Computed values

BaGeP₂ (I4̄2d, No. 122) was studied in r²SCAN+rVV10, where its maximum phonon frequency equals 392 cm-1, its frequency of the highest longitudinal optical (LO) mode at the Γ point equals 392 cm-1, its centroid of the phonon DOS equals 189 cm-1, its Debye temperature from the mean phonon frequency equals 363 K, its largest gap in the phonon spectrum equals 72 cm-1 and its vibrational zero-point energy equals 35.2 meV atom⁻¹.
ScAu4 (I4/m) was studied in SG4, where its volume equals 17 Å³/atom.
Ga₃Hf₄Nb (I4/mcm, No. 140) was studied in r2SCAN, where its magnetisation μ_0M equals 0.11 T and its spin polarization at the Fermi level equals -28 %.
Within r2SCAN, NdO₈RbW₂ (C2/c, No. 15) is found to have a highest polar longitudinal optical phonon frequency of 942 cm-1.
Within r2SCAN, HoNiGa2 (Cmcm) is found to have a N(E_F) of 0.36 per eV per atom.
Within r2SCAN, Al₆LaRh (P4/mmm, No. 123) is found to have an incompressibility of 94 GPa.
AuPd₂Sc₃ (P4/mmm, No. 123) (with the lattice vectors of Sc₃Pd₂Cu) was studied in r²SCAN+rVV10, where its mean density of states in a window of roughly ±0.2 eV centred on E_F equals 0.642 states/eV per atom.
Within r²SCAN with spin–orbit coupling, Fr2LiTlBr6 (Fm-3m) is found to have a spin-splitting energy ΔE (VB) of 0.00 meV, a valence-band spin-splitting coefficient α of 0.00 eV Å, a spin splitting of the conduction band of 0.00 meV and a conduction-band spin-splitting coefficient α of 0.00 eV Å.